crystal, space group, theory, remark, result
CuAuSn, "P4/nmm, tetragonal", r2SCAN+rVV10, -, cell volume V 115.2 Å³; number of formula units Z 2
CdInBiTe, "R3m, rhombohedral", SG4, -, "cell volume V (hexagonal axes, 12 atoms) 433.5 Å³"
MoPt8, I4/mmm, r²SCAN, -, cell volume V 274.5 Å³; number of formula units Z 2
LuScS2F2, "Imma, orthorhombic", HSE, -, cell volume V 350.4 Å³; number of formula units Z 4
zinc-blende cadmium(II) sulfide, "F-43m, cubic", LDA, -, cell volume V (Z = 4) 192.7 Å³; volume per atom 24.09 Å³
In4TeSe2S, "Cm, monoclinic", HSE06+D3(BJ), -, cell volume V 461.6 Å³; number of atoms in the cell 16
Ta3W12MoN24, "Cm, monoclinic", r²SCAN, -, cell volume V (Z = 2) 884.8 Å³; volume per atom 11.06 Å³
Ta2WOs, "Fm-3m, cubic", r²SCAN, -, cell volume V 261.0 Å³; number of atoms in the cell 16
Pb3Cd5S8, "P3m1, trigonal", PET-OMat-S (machine-learned potential), -, cell volume V 472.2 Å³; number of formula units Z 1
Fe3CoPtNi, "P4mm, tetragonal", r²SCAN, -, cell volume V (6 atoms) 73.92 Å³
CdZn2O3, "P31m, trigonal", GGA-PBEsol, -, cell volume V 157.1 Å³; number of formula units Z 2
indium(III) arsenide, "P6_3/mmc, hexagonal", GGA-PBE, -, cell volume V 96.58 Å³; number of atoms in the cell 4
In2Ga3AlAs6, "Cm, monoclinic", GGA-PBEsol, -, cell volume V (24 atoms) 587.3 Å³; volume per atom 24.47 Å³
Sr3Fe2O4Br2, "I4/mmm, tetragonal", PET-OMat-S (machine-learned potential), -, cell volume V 425.2 Å³; number of formula units Z 2
TiSnS3Se, "P3m1, trigonal", PBE+D3(BJ), -, cell volume V 126.8 Å³; number of atoms in the cell 6
Ta29AsN50, "Amm2, orthorhombic", r²SCAN, -, cell volume V (160 atoms) 2037 Å³; volume per atom 12.73 Å³
Ba2ZrPbO6, P4/mmm, MACE-MPA-0 (machine-learned potential), -, cell volume V (10 atoms) 159.3 Å³
Sr2SnTe3Se, "Ama2, orthorhombic", r²SCAN, -, cell volume V (28 atoms) 1014 Å³; volume per atom 36.20 Å³
Al2SbP, "P3m1, trigonal", GGA-PBEsol, -, cell volume V 98.36 Å³; number of formula units Z 1
FrCsAg2Te2, "P-3m1, trigonal", PET-MAD-S 1.6 (machine-learned potential), -, cell volume V (Z = 1) 231.9 Å³
CoCuZnAl, "Cmm2, orthorhombic", SevenNet-0 (machine-learned potential), doubtful: it relaxed to a cell whose proportions differ from the given one's by over 8%, cell volume V 99.83 Å³; number of formula units Z 2; volume per atom 12.48 Å³
AsGaSe2Te, "R3m, rhombohedral", PBE+D3(BJ), -, cell volume V (hexagonal axes) 349.1 Å³; number of formula units Z 3; volume per atom 23.28 Å³
Fe2Ni, "I4/mmm, tetragonal", GGA-PBEsol, -, cell volume V 65.11 Å³; number of formula units Z 2
ScSbTe3, "R3m, rhombohedral", HSE06+D3, -, "cell volume V (hexagonal axes, Z = 3) 434.1 Å³"